DFT results

## Ca4AgAu5 [P4/mmm]
r2SCAN results
cell volume V: 222.2 Å³
number of formula units Z: 1
volume per atom: 22.22 Å³

## zinc-blende GaP [F-43m]
PET-OMAD-S (machine-learned potential) results
unit cell volume: 160.8 Å³
number of formula units Z: 4

## cubic ordered Cd0.25Zn0.75Te [P-43m, #215]
TPSSh results
unit cell volume (8 atoms): 241.5 Å³

## orthorhombic Co2NbB4 [Immm, #71]
PET-OMat-S (machine-learned potential) results
unit cell volume: 119.8 Å³
number of formula units Z: 2

## wurtzite carborundum
r2SCAN+rVV10 results
cell volume V (Z = 2): 41.21 Å³
volume per atom: 10.30 Å³

## triclinic Ga4Al2P5As [P1, #1]
HSE06 results
unit cell volume (12 atoms): 250.1 Å³

## monoclinic B3AlP4 [Cm, #8]
PBEsol results
unit cell volume (Z = 2): 217.0 Å³

## Sc4NiPt2Pd [R-3m]
r2SCAN results
unit cell volume (hexagonal axes, 24 atoms): 415.5 Å³

## orthorhombic Zn2NiBa16Si29 [Pmm2, #25]
r2SCAN+rVV10 results
cell volume (Z = 1): 1195 Å³
volume per atom: 24.90 Å³

## SrGdAu2Ga2 [P-3m1]
MACE-MPA-0 (machine-learned potential) results
volume of the unit cell (Z = 1): 142.8 Å³

## monoclinic ordered Sr0.25Ca0.75Ge [Cm, #8]
HSE12s results
cell volume V (16 atoms): 415.8 Å³
volume per atom: 25.99 Å³

## monoclinic Al2ZnMg2 [P2/m, #10]
PBEsol results
conventional cell volume (5 atoms): 90.82 Å³
volume per atom: 18.16 Å³

## monoclinic dilead silicate [P2_1/c, #14]
B3LYP results
cell volume V: 465.1 Å³
number of atoms in the cell: 28

## monoclinic Cu8RhNi [P2/m, #10]
HSE06 results
volume of the conventional unit cell: 119.7 Å³
number of formula units Z: 1

## tetragonal cadmium monoxide [P4_2/mnm, #136]
r2SCAN results
unit-cell volume (8 atoms): 135.8 Å³
volume per atom: 16.98 Å³

## MnP-type platinum monogermanide
MACE-MPA-0 (machine-learned potential) results
conventional cell volume: 134.2 Å³
number of formula units Z: 4

## Zr2N2O [C2/m]
PBEsol results
cell volume: 288.8 Å³
number of formula units Z: 4
volume per atom: 14.44 Å³

## 211 MAX phase AlTa2C
r2SCAN+SOC results
unit cell volume (Z = 2): 113.9 Å³

## tetragonal Co2WNbTi2 [I4/mmm, #139]
SevenNet-0 (machine-learned potential) results
unit cell volume: 351.1 Å³
number of atoms in the cell: 24
volume per atom: 14.63 Å³

## cubic SnCdF6 [Fm-3m, #225]
PBEsol+D3(BJ)-ATM results
cell volume (32 atoms): 580.4 Å³
volume per atom: 18.14 Å³

## rhombohedral CuGeAsS [R3m, #160]
r2SCAN results
unit-cell volume (hexagonal axes): 240.6 Å³
number of formula units Z: 3
volume per atom: 20.05 Å³

## cubic TiZrSrBaO6 [F-43m, #216]
LDA results
unit cell volume: 518.7 Å³
number of formula units Z: 4

## hexagonal Sn6Mn6Hf [P6/mmm, #191]
r2SCAN results
unit cell volume (Z = 1): 242.8 Å³

## rhombohedral potassium magnesium hydride [R-3, #148]
HSE06 results
unit cell volume (hexagonal axes, Z = 6): 444.6 Å³

## Zr4V5 [I4/mmm]
r2SCAN results
volume of the conventional unit cell: 326.9 Å³
number of atoms in the cell: 18

## chalcostibite copper antimony disulphide
r2SCAN results
unit cell volume: 335.8 Å³
number of formula units Z: 4
volume per atom: 20.99 Å³

## monoclinic IrAsTe [P2_1/c, #14]
PET-MAD-S 1.6 (machine-learned potential) results
conventional cell volume: 249.0 Å³
number of formula units Z: 4

## orthorhombic CuNi6Ti5 [Immm, #71]
PBEsol results
conventional cell volume (24 atoms): 306.9 Å³

## rhombohedral lithium hexafluoroniobate [R-3, #148]
vdW-DF-cx results
remark: doubtful: it relaxed to a cell whose proportions differ from the given one's by over 8%
cell volume V (hexagonal axes, Z = 3): 314.9 Å³
volume per atom: 13.12 Å³

## rhombohedral cobalt orthotellurate [R3, #146]
r2SCAN+U results
volume of the unit cell (hexagonal axes): 324.3 Å³
number of atoms in the cell: 30

## hexagonal PdRhSi [P-62m, #189]
r2SCAN results
unit cell volume (9 atoms): 124.6 Å³
volume per atom: 13.85 Å³

## ScGaAl2N4 [P-42m]
PBE results
volume of the unit cell: 96.10 Å³
number of atoms in the cell: 8
volume per atom: 12.01 Å³